Calculated properties

crystal	symmetry	method	theoretical gap of one spin [eV]
monoclinic Li$_{5}$Mn$_{3}$(PO$_{4}$)$_{4}$	#6	DFT-HSE06	5.58
trigonal Na$_{3}$Li$_{2}$AlF$_{9}$	#164	DFT-HSE06	9.27
hexagonal Rb$_{3}$AgF$_{8}$	#186	DFT-HSE06	1.83
trigonal SrNbV$_{2}$O$_{8}$	#164	DFT-HSE06	4.50